Formula & Symmetry & Functional & Mean atomic volume [Å3/atom] \\
\hline
YbPtSb & F-43m & r²SCAN+rVV10 & 23 \\
PtGeSe4 & C2/m & r²SCAN+rVV10 & 22 \\